{"compound": "film of hexagonal TaB₂(101̄1) on orthorhombic NdRhO₃(100)", "method": "r2SCAN+rVV10", "remark": "this method failed a lab check: work of separation", "ideal work of separation (W_sep) [J/m2]": 2.87}
{"compound": "film of cubic BeSe(110) on tetragonal GeO₂(110), lattice match 2", "method": "r2SCAN+rVV10", "ideal work of separation (W_sep) [J/m2]": 0.369, "shortest nearest-neighbor distance across the interface [Å]": 1.57, "interface dipole potential step ΔV [eV]": -0.0348}
{"compound": "film of fcc Pt(100) on trigonal La₂O₃(0001), lattice match 2", "method": "r2SCAN+rVV10", "remark": "this method failed a lab check: work of separation", "ideal work of separation (W_sep) [J/m2]": 1.59}
{"compound": "Ir(001)–LaOBr(001) interface", "method": "r2SCAN+rVV10", "remark": "this method failed a lab check: a work of adhesion's change between two substrates", "separation work [J/m2]": 0.720, "work of adhesion (capped at twice the metal surface energy) [J/m2]": 0.717, "wetting angle θ [°]": 143}
{"compound": "film of fcc Ni(111) on rock-salt NiO(100)", "method": "r2SCAN+rVV10", "remark": "this method failed a lab check: work of separation", "ideal work of separation (W_sep) [J/m2]": 2.02}
{"compound": "F-43m SiGe(110) on I4mm Pb2ZrTiO6(110) [perovskite (100)]", "method": "r2SCAN+rVV10", "ideal work of separation (W_sep) [J/m2]": 1.27, "shortest nearest-neighbor distance across the interface [Å]": 1.65, "interface dipole potential step ΔV [eV]": 1.80}
{"compound": "R-3m SnSb2Te4(0001) on P63/mmc WSe2(0001)", "method": "r2SCAN+rVV10", "ideal work of separation (W_sep) [J/m2]": 0.268, "shortest nearest-neighbor distance across the interface [Å]": 3.67, "interface dipole potential step ΔV [eV]": 0.00664}
{"compound": "film of trigonal Ti₂O(101̄0) on monoclinic AlGa₃N₄(010) [wurtzite (11-20)]", "method": "r2SCAN+rVV10", "remark": "this method failed a lab check: work of separation", "ideal work of separation (W_sep) [J/m2]": 3.58}
{"compound": "Pbcn AlTaO4(010) on Fm-3m K2O(110)", "method": "r2SCAN+rVV10", "ideal work of separation (W_sep) [J/m2]": 1.63, "shortest nearest-neighbor distance across the interface [Å]": 1.82, "interface dipole potential step ΔV [eV]": 4.04}
{"compound": "film of orthorhombic CaAg(111) on rhombohedral Al₄C₃(0001)", "method": "r2SCAN+rVV10", "remark": "this method failed a lab check: work of separation", "ideal work of separation (W_sep) [J/m2]": 0.838}
{"compound": "film of antifluorite Mg₂Si(110) on tetragonal CuGaS₂(110), lattice match 2", "method": "r2SCAN+rVV10", "ideal work of separation (W_sep) [J/m2]": 0.953, "shortest nearest-neighbor distance across the interface [Å]": 2.28, "interface dipole potential step ΔV [eV]": -1.02}
{"compound": "film of β′-NbRu(110) on tetragonal Co₂B(110)", "method": "r2SCAN+rVV10", "ideal work of separation (W_sep) [J/m2]": 5.23, "shortest nearest-neighbor distance across the interface [Å]": 2.47, "contact potential difference [eV]": -0.27}